First-principles data

1. rhombohedral NbLiO2 (space group R3m): r²SCAN (remark: signs depend on the cell's orientation) SHG tensor component d22 -67.2 pm/V, SHG tensor component d33 2.38 pm/V, SHG tensor component d31 0.32 pm/V